compound; space group; system; theory; computed band-gap energy [eV]
GaAl3As3Sb; No. 8; +1.5% shear deformation between [001] and [010]; PBE+D3(BJ); 0.91